Simulation summary

| crystal | symmetry | case | functional | remark | result |
|---|---|---|---|---|---|
| Au2CuSr | R-3m, no. 166 | - | DFT-r2SCAN | - | Im ε_inter at ħω = 0.5 eV 18; Im ε_inter at ħω = 0.75 eV 44; Im ε_inter at ħω = 1 eV 39; Im ε_inter at ħω = 1.25 eV 27; Im ε_inter at ħω = 1.5 eV 22; Im ε_inter at ħω = 2 eV 8.3 |
| Cd2MgTe3 | Imm2, no. 44 | - | DFT-r2SCAN | - | V/N 35 Å3/atom |
| Sn4AgCo | C2/c, no. 15 | - | DFT-r2SCAN | - | Fermi-level DOS projected onto Co 3d orbitals (per eV per Co atom) 0.85; Fermi-level DOS projected onto Ag 4d orbitals (per eV per Ag atom) 0.077; Fermi-level DOS projected onto Sn 5s orbitals (per eV per Sn atom) 0.084; Fermi-level DOS projected onto Sn 5p orbitals (per eV per Sn atom) 0.34 |
| TaS2(0001) [P63/mmc] on a Co2FeAl(100) [Fm-3m] substrate | - | - | r2SCAN+rVV10 | - | ideal work of separation 2.51 J m-2; shortest interatomic distance across the interface 2.15 Å; work function difference (TaS2 minus Co2FeAl) 1.91 eV |
| InCu2Pt3 | Cmmm, no. 65 | - | DFT-r2SCAN | - | Im ε_inter at ħω = 3 eV 12; Im ε_inter at ħω = 5 eV 5.9 |
| Ni2FeW | I4/mmm, no. 139 | - | DFT-r2SCAN | - | magnitude of the W spin magnetic moment with spin-orbit coupling 0.36 Bohr magnetons; magnitude of the Fe spin magnetic moment with spin-orbit coupling 2.52 Bohr magnetons; net spin magnetic moment including spin–orbit interaction 1.76 μB per formula unit |
| Hf2O | Pnnm, no. 58 | - | DFT-r2SCAN | - | ρ 13.62 g/cm³; decomposition energy (negative if stable) 41 meV per atom; cohesion energy 7.14 eV per atom; density of states at the Fermi level 0.25 per eV per atom |
| CaCoSi3 | I4mm | - | DFT-r2SCAN | - | V_zz at the Ca nucleus 1.31 ×10²¹ V/m²; η_Q(Ca) 0.00; unsigned quadrupole coupling constant (QCC) of Ca 1.30 MHz; highest nuclear quadrupole resonance frequency of calcium 0.278 MHz; V_zz at the Co nucleus -1.22 ×10²¹ V/m²; η_Q(Co) 0.00 |
| PtRh2Mg8 | C2/m, no. 12 | - | DFT-r2SCAN | - | unscreened Drude plasma energy 4.89 eV; minimum unscreened plasma energy over polarizations 4.70 eV; lowest plasmon energy 13.26 eV; −ε′/ε″ (633 nm) 0.47; absorptance averaged over the solar spectrum in the opaque limit 34 %; visible light transmission (VLT) through a 10 nm film 31 % |
| C18H16ClN3O2 | P-1, no. 2 | - | r2SCAN+rVV10 shifted to the HSE06 gap | - | refractive index in the long-wavelength limit 1.78; ε_∞ 3.16; index of refraction at 589 nm 1.83; Δn (long-wavelength limit) 0.270; birefringence at 589 nm 0.316; Abbe number V_d 20 |
| AlZn2CuTe4 | I-42m, no. 121 | - | DFT-r2SCAN | - | computed lowest direct bandgap 1.64 eV |
| GdNiO3 | Pnma | - | r2SCAN+U | - | V/N 11 Å3/atom |
| TlPdGd | P-62m, no. 189 | - | DFT-PBEsol | - | magnetic moment per atom 2.4 μ_B/atom |
| ordered W0.5Mo0.5O2 | P-1, no. 2 | - | DFT-r2SCAN | - | formation energy from the elements -2.1 eV per atom |
| Fm-3m Al(100) on Pa-3 MgSe2(100) | - | - | r2SCAN+rVV10 with HSE06 band edges | this method failed a lab check: a barrier's change between two metals on one substrate | Schottky barrier Φ_n 2.11 eV; Schottky barrier Φ_p 0.55 eV |
| FeBa3O5 | Pnma, no. 62 | - | r2SCAN+U | - | shear modulus G 29 GPa; E-modulus 76 GPa |
| CaS(100) [Fm-3m] on a Si(100) [Fd-3m] substrate | - | - | r2SCAN+rVV10 | - | shortest interatomic distance across the interface 2.34 Å; dipole potential step across the interface -2.22 eV |
| Ni7Sc | P-6m2, no. 187 | - | r2SCAN + spin-orbit coupling | - | μ₀M_spin 0.44 T |
| YOF | P21/c | interstitial Y | DD-RSH-CAM | - | E(2−/3−) - E_VBM 8.27 eV; E_CBM - E(2−/3−) 0.34 eV |
| Ag3Ca2Cl8 | C2/m, no. 12 | - | r2SCAN+rVV10 | - | formation energy from the elements -1.6 eV per atom |
| Bi2RbCsS4 | C2, no. 5 | under +1.2% shear between [100] and [010] | PET-OMat-S (machine-learned potential) | - | strain energy 0.093 meV per atom; τ 0.067 GPa |
| In2ZrSc | Pmmm, no. 47 | - | DFT-r2SCAN | - | mean atoms-in-molecules (AIM) basin volume for Sc 13.5 Å³; mean atoms-in-molecules (AIM) basin volume for Zr 19.2 Å³; mean atoms-in-molecules (AIM) basin volume for In 27.9 Å³ |
| Pt5Sc4Y | P4/mmm, no. 123 | - | DFT-r2SCAN | - | V/N 18 Å3/atom |
| C16H9NO6 | Pc | - | r2SCAN+rVV10 | - | V/N 10 Å3/atom |
| Ta4Rh5Ir4 | I4/m | - | DFT-r2SCAN | - | Im ε_inter at ħω = 0.5 eV 98; Im ε_inter at ħω = 0.75 eV 66; Im ε_inter at ħω = 1 eV 46; Im ε_inter at ħω = 1.25 eV 41; Im ε_inter at ħω = 1.5 eV 37; Im ε_inter at ħω = 2 eV 31 |
| Cu2TlBr3 | Cmcm, no. 63 | - | r2SCAN+rVV10 | - | ΔE_hull 28 meV per atom; cohesion energy 3.04 eV per atom; ρ 6.08 g/cm³; DFT+SOC formation energy -0.499 eV per atom |
| amorphous 51.3Al2O3-16.8Li2O-31.9SrO (mol%) | - | - | r2SCAN+rVV10 | a learned potential made the glass; this method failed its lab check; its conductivities tend to be low | k_AF (T = 100 K) 0.439 W/m-K; k_AF (T = 150 K) 0.649 W/m-K; k_AF (T = 200 K) 0.801 W/m-K; k_AF (T = 250 K) 0.911 W/m-K; k_AF (T = 400 K) 1.09 W/m-K; k_AF (T = 500 K) 1.15 W/m-K |
| CaMn2AsN | Cmcm | - | DFT-r2SCAN | - | unsigned quadrupole coupling constant (QCC) of Mn 63.1 MHz; highest nuclear quadrupole resonance frequency of manganese 18.2 MHz; V_zz at the As nucleus 2.32 ×10²¹ V/m²; η_Q(As) 0.44; unsigned quadrupole coupling constant (QCC) of As 17.4 MHz; highest nuclear quadrupole resonance frequency of arsenic 9.00 MHz |
| thortveitite (Sc2Si2O7) | - | Se_Si center, 1 out of 8 | DFT-PBEsol | - | substitution energy E_sub 8.0 eV |
| HfTiZn6 | P-6m2 | - | DFT-r2SCAN | - | mean atoms-in-molecules (AIM) basin volume for Hf 14.7 Å³; mean atoms-in-molecules (AIM) basin volume for Ti 11.4 Å³; mean atoms-in-molecules (AIM) basin volume for Zn 15.8 Å³ |
| Ca2Au6Al3 | R-3c | - | DFT-r2SCAN | - | electronic DOS at the Fermi energy 0.36 per eV per atom |
| Au2RuZr | P4/mmm, no. 123 | - | DFT-r2SCAN | - | ρλ along the worst axis 47.3 ×10⁻¹⁶ Ω m² |